Computed values

La$_{3}$Al$_{2}$VO$_{9}$ (#12) was studied in r²SCAN+U, where its E$_{f}$ equals -3.54 eV atom⁻¹.
ScGa15N16 (I-43m) was studied in DFT-HSE06, where its E$_{f}$ equals -0.61 eV atom⁻¹.
Within DFT-r2SCAN, RuV$_{4}$S$_{8}$ (#194) is found to have an E$_{f}$ of -1.03 eV atom⁻¹.
ThFe$_{5}$P$_{3}$ (#62) was studied in DFT-r2SCAN, where its E$_{f}$ equals -0.56 eV atom⁻¹.